DFT results

According to DFT-r2SCAN, CsAc(SeO3)2 in C2/c has an electric field gradient Vzz at Cs of -8.24 ×10²¹ V/m², an asymmetry parameter η of the Cs EFG tensor of 0.17, a magnitude of the Cs quadrupole coupling constant of 0.683 MHz, a highest zero-field quadrupole resonance frequency of the Cs nuclei of 0.146 MHz, an electric field gradient Vzz at Ac of 16.6 ×10²¹ V/m² and an asymmetry parameter η of the Ac EFG tensor of 0.90.
At the DFT-r2SCAN level, Ge₅Ru₃Y₂ in Ibam, No. 72 shows an electric field gradient Vzz at Y of 3.46 ×10²¹ V/m² and an asymmetry parameter η of the Y EFG tensor of 0.27.
According to DFT-r2SCAN, HfRhZn₂ in Pmmn, No. 59 has an electric field gradient Vzz at Hf of 19.5 ×10²¹ V/m², an asymmetry parameter η of the Hf EFG tensor of 0.34, a magnitude of the Hf quadrupole coupling constant of 1592 MHz, a highest zero-field quadrupole resonance frequency of the Hf nuclei of 337 MHz, an electric field gradient Vzz at Rh of 2.85 ×10²¹ V/m² and an asymmetry parameter η of the Rh EFG tensor of 0.30.
At the DFT-r2SCAN level, Nb₆TaW₅ in Immm, No. 71 shows an electric field gradient Vzz at Ta of 2.71 ×10²¹ V/m², an asymmetry parameter η of the Ta EFG tensor of 0.53, a magnitude of the Ta quadrupole coupling constant of 208 MHz and a highest zero-field quadrupole resonance frequency of the Ta nuclei of 43.2 MHz.